Computed values

Crystal  Symmetry  Case  Theory  Isomer shift at Sn nuclei (CaSnO3 or SnO2 standard) [mm/s]  tin quadrupole splitting Δ [mm/s]  Sn-site Vzz [×10²¹ V/m²]  Asymmetry parameter of the electric field gradient at Sn
tetragonal La2NiGa4Sn2  I4/mmm  119Sn Mössbauer parameters  r²SCAN  2.04  -0.30  3.57  0.00
rhombohedral AgIn4SnSe8  R3m  119Sn Mössbauer parameters  r2SCAN+rVV10  2.44  0.12  -1.48  0.00
hexagonal Zr5Sn3O  P63/mcm  119Sn Mössbauer parameters  r²SCAN  1.68  1.33  -14.1  0.94
YNi2Sn2  C2/m  119Sn Mössbauer spectrum  r²SCAN  1.71  -1.60  17.4  0.83